Calculated properties

formula, space group, functional, result
Be4FeGe, F-43m, PET-OMat-S (machine-learned potential), unit cell volume (Z = 4) 214.9 Å³; volume per atom 8.955 Å³
HfZr6In, P-6m2, PET-OMat-S (machine-learned potential), unit cell volume 184.0 Å³; number of formula units Z 1; volume per atom 23.00 Å³